| formula | symmetry | method | E_surf [J/m²] |
|---|---|---|---|
| KSn4Te5(201) surface | C2/m | r2SCAN+rVV10 | 0.3 |
| Ag3Au2(10-2) surface | P-1 | r2SCAN | 0.9 |